First-principles data

formula & space group & system & method & remark & calculated bandgap energy [eV] & measured \\
\hline
Fr6Co2O5 & Cm, no. 8 & - & HSE06 & - & 2.1 & - \\
LiSiS2 & P2/m & - & HSE06 & - & 2.9 & - \\
Ga2SnTe4 & C2/m, no. 12 & - & HSE12s & - & 0.0 & - \\
Cd8Te7Se & F-43m, no. 216 & - & GW (G₀W₀@HSE06) & - & 1.8 & - \\
gray As & - & - & rev-vdW-DF2 & - & 0.0 & As (grey amorphous): band gap 1.2 eV (300 K) \\
Si2Se3S & Fmm2, no. 42 & - & LDA & - & 0.0 & - \\
PrYCl3 & C2/m & - & HSE06 & 4f levels left out & 1.1 & - \\
Ni2AuCuSn4 & P-3m1, no. 164 & (10-10)-oriented surface, 7.0 Å film & HSE06 & - & 0.0 & - \\